DFT results

DFT (LDA) run on Pb2TiO4 (space group I4/mmm) finished: unit-cell volume (14 atoms) = 188.5 Å³
DFT-PBE run on RuSe2 (space group Pnnm) finished: cell volume V = 113.8 Å³, number of formula units Z = 2
r2SCAN+U run on Sr2Co2O5 (space group Pnma) finished: conventional cell volume (36 atoms) = 479.5 Å³
DFT-r2SCAN run on inverse perovskite Ba₃SiO finished: unit cell volume = 618.9 Å³, number of atoms in the cell = 20
DFT (LDA) run on Cd₄Zn₄S₅Se₃ (space group P3m1, No. 156) finished: cell volume V (16 atoms) = 360.7 Å³
DFT-r2SCAN run on rutile ruthenium(IV) oxide finished: unit cell volume (6 atoms) = 62.34 Å³
SOGGA run on CaPd₄In₂Sn (space group R-3m, No. 166) finished: cell volume (hexagonal axes) = 427.5 Å³, number of atoms in the cell = 24
r2SCAN+SOC run on LiCu₂AsS₄ (space group I-42m, No. 121) finished: volume of the conventional unit cell (16 atoms) = 300.9 Å³
SevenNet-l3i5 (machine-learned potential) run on PbZnSSe (space group R3m, No. 160) (remark: doubtful: it relaxed to a cell whose proportions differ from the given one's by over 8%) finished: volume of the conventional unit cell (hexagonal axes, Z = 3) = 307.5 Å³
SevenNet-0+D3(BJ) (machine-learned potential) run on GeSi₅N₈ (space group F-43m, No. 216) finished: unit cell volume = 481.3 Å³, number of formula units Z = 4
DFT (LDA) run on RbAgHgTe₂ (space group I-4m2, No. 119) finished: cell volume (10 atoms) = 293.2 Å³, volume per atom = 29.32 Å³
DFT-r2SCAN run on BaPtGe3 (space group I4mm) finished: unit-cell volume (10 atoms) = 216.6 Å³